DFT results

r2SCAN+rVV10 with HSE06 band edges predicts that O_{Cl} in triclinic NbSe2Cl2 (No. 2) (site multiplicity 2, Wyckoff letter i, coordinates 0.16, 0.99, 0.78) has a number of singly occupied orbitals in the 0 charge state of 1 and a number of singly occupied orbitals in the -1 charge state of 0.00.